DFT-r2SCAN predicts that Ca3 Fe2 Mn1 O8 [Pmn21] has a magnetic moment of 0.0 μB/atom.
r2SCAN+rVV10 gives RaBa2Cl6 [Immm] a magnetic moment of 0.0 μB/atom.
DFT-r2SCAN predicts that Br7 Mn2 Ti1 [Cm] (remark: the magnetic order is undecided) has a magnetic moment of 0.0 μB/atom.
DFT-r2SCAN predicts that LiSi8 [R3m] has a magnetic moment of 0.0 μB/atom.
DFT-r2SCAN predicts that SrAuSn3 [I4mm] has a magnetic moment of 0.0 μB/atom.
DFT-PBEsol gives beta-MoB2 a magnetic moment of 0.0 μB/atom.
DFT-r2SCAN gives Cu2 Li1 S2 [P3m1] a magnetic moment of 0.0 μB/atom.
r2SCAN+rVV10 gives K3PdCl5 [Pnma] a magnetic moment of 0.0 μB/atom.
DFT-HSE06 predicts that Cu1 Na1 S1 [Pnma] has a magnetic moment of 0.0 μB/atom.
DFT-r2SCAN gives NbMo6S8 [R-3] a magnetic moment of 0.1 μB/atom.
DFT-r2SCAN gives Ge2 La1 Pt2 [P4/nmm] a magnetic moment of 0.0 μB/atom.
DFT-PBE predicts that Ba1 Li1 Pr1 Te3 [Cmcm] (remark: 4f moments left out) has a magnetic moment of 0.0 μB/atom.
DFT-r2SCAN predicts that Be1 Li6 N4 Si1 [I-4] has a magnetic moment of 0.0 μB/atom.
r2SCAN+rVV10 predicts that MnGeTe2 [P4/mmm] has a magnetic moment of 0.0 μB/atom.
DFT-PBE gives Co1 P1 Ta1 [Pnma] a magnetic moment of 0.0 μB/atom.
DFT-r2SCAN predicts that Ca1 O6 Ta2 [Immm] has a magnetic moment of 0.0 μB/atom.
r2SCAN+U+rVV10 predicts that Ca2 Mn1 O4 [I4/mmm] has a magnetic moment of 0.0 μB/atom.
optB86b-vdW gives Ga2Al2SeS5 [Pmc21] a magnetic moment of 0.0 μB/atom.
r2SCAN+U predicts that Sr2CoO3Cl [P2/c] has a magnetic moment of 0.0 μB/atom.
r2SCAN+U predicts that Cs3CrF5 [P4/mmm] has a magnetic moment of 0.0 μB/atom.
r2SCAN+rVV10 predicts that B3 F12 K2 Na1 [P212121] has a magnetic moment of 0.0 μB/atom.
DFT-PBE predicts that Ta3Os5 [Cmmm] has a magnetic moment of 0.0 μB/atom.
DFT-r2SCAN predicts that CsAu3Sb2 [R-3m] has a magnetic moment of 0.0 μB/atom.
DFT-r2SCAN gives Dy1 F6 In2 Li1 [R3m] (remark: 4f moments left out) a magnetic moment of 0.0 μB/atom.
r2SCAN+rVV10 predicts that Ba1 Ga1 Ge1 H1 [P3m1] has a magnetic moment of 0.0 μB/atom.
r2SCAN+rVV10 gives β-ZnB4O7 a magnetic moment of 0.0 μB/atom.
r2SCAN+U gives Li1 Mo1 O2 [Pmmn] a magnetic moment of 0.0 μB/atom.
DFT-r2SCAN gives As4 Ca2 Ni3 [P4mm] a magnetic moment of 0.0 μB/atom.
r2SCAN+U predicts that Be1 Co1 O6 Te2 [P21] has a magnetic moment of 0.0 μB/atom.
DFT-r2SCAN predicts that MnCoAlB2 [Cmcm] (remark: the magnetic order is undecided) has a magnetic moment of 0.6 μB/atom.
DFT-r2SCAN gives S1 Zn1 [C2/m] a magnetic moment of 0.0 μB/atom.
DFT-r2SCAN predicts that Ho1 In3 Na2 [P-3m1] (remark: 4f moments left out) has a magnetic moment of 0.0 μB/atom.